{"formula": "tetragonal LiHfAl6", "sg": "P4/mmm", "xc": "r²SCAN", "electric field gradient (EFG) Vzz at lithium nuclei [×10²¹ V/m²]": 0.07, "Li quadrupolar asymmetry parameter ηQ": 0.00, "magnitude of e²qQ/h at the Li site [MHz]": 0.069, "highest-frequency Li NQR line [MHz]": 0.035, "electric field gradient (EFG) Vzz at hafnium nuclei [×10²¹ V/m²]": -5.01, "Hf quadrupolar asymmetry parameter ηQ": 0.00}
{"formula": "triclinic C21H14N4", "sg": "P-1", "xc": "r2SCAN+rVV10 shifted to the HSE06 gap", "n∞": 1.74, "high-frequency relative permittivity": 3.03, "index of refraction at 589 nm": 1.78, "birefringence in the long-wavelength limit": 0.252, "double refraction for 589 nm light": 0.295, "constringence": 24}
{"formula": "monoclinic Sn4TeSe3", "sg": "Pm", "xc": "r2SCAN+rVV10", "bulk modulus [GPa]": 39}
{"formula": "tetragonal ZrSn2", "sg": "I4/mcm", "xc": "r²SCAN", "mean atomic volume [Å^3/atom]": 27}
{"formula": "rhombohedral Hf2Ir3Si", "sg": "R-3m", "xc": "r²SCAN", "reflectivity for light of wavelength 450 nm [%]": 49, "reflectivity for light of wavelength 550 nm [%]": 50, "reflectivity for light of wavelength 633 nm [%]": 54, "reflectivity for light of wavelength 650 nm [%]": 55}
{"formula": "cubic Co4B6O13", "sg": "I-43m", "xc": "r2SCAN+U", "stiffness matrix element C11 [GPa]": 309, "stiffness matrix element C12 [GPa]": 141, "stiffness matrix element C44 [GPa]": 101}
{"formula": "tetragonal VCr2", "sg": "I4/mmm", "xc": "r²SCAN", "remark": "metallic, and in good metals electrons carry most of the heat", "bulk-to-shear modulus ratio": 1.26, "longitudinal sound velocity [km s⁻¹]": 5.87, "speed of sound (transverse waves) [km s⁻¹]": 3.64, "mean sound velocity vm [km s⁻¹]": 4.02, "T_Debye [K]": 512, "theoretical minimum κL [W/mK]": 1.3}
{"formula": "monoclinic LaScO3", "sg": "P21/m", "xc": "GGA-PBEsol", "bulk modulus [GPa]": 102}
{"formula": "triclinic Cs2SnTe3", "sg": "P-1", "xc": "r2SCAN+rVV10", "average net Bader charge per Cs atom [e]": 0.78, "average net Bader charge per Sn atom [e]": 0.80, "average net Bader charge per Te atom [e]": -0.79}
{"formula": "BiRhTeO6", "sg": "P-31c", "xc": "r²SCAN", "stiffness matrix element C11 [GPa]": 279, "stiffness matrix element C12 [GPa]": 141, "stiffness matrix element C13 [GPa]": 109, "stiffness matrix element C33 [GPa]": 170, "stiffness matrix element C44 [GPa]": 75.7, "stiffness matrix element C15 [GPa]": 15.1}
{"formula": "orthorhombic ScIr2Si4", "sg": "Pnma", "xc": "r²SCAN", "closest Ir–Si contact distance [Å]": 2.42, "closest Sc–Si contact distance [Å]": 2.75}
{"formula": "orthorhombic Ca3Zn2Sn", "sg": "Cmmm", "xc": "r²SCAN", "closest Ca–Zn contact distance [Å]": 3.14, "closest Ca–Sn contact distance [Å]": 3.22}
{"formula": "PtSSe", "sg": "P3m1", "case": "+1.5% biaxial strain in the (0001) plane", "xc": "r2SCAN+rVV10", "strain energy [meV per atom]": 5.268, "⟨σ∥⟩ (tension positive) [GPa]": 2.768}
{"formula": "Y2Cu3InGa4", "sg": "C222", "case": "Al substituting for Ga (site 1 of 3), 1 in 12", "xc": "GGA-PBEsol", "electronic density of states near the Fermi level (within about 0.4 eV) [states/eV per atom]": 0.365}
{"formula": "Sm2Co5Ga2", "sg": "R-3m", "case": "(10-11) surface, ending in Co over Sm", "xc": "r²SCAN", "WF [eV]": 3.4}
{"formula": "trigonal Cd3HgSTe3", "sg": "P3m1", "case": "uniaxially strained by -1.5% along [11-20]", "xc": "SOGGA11", "remark": "without LO-TO splitting", "ω_max(Γ) [1/cm]": 256}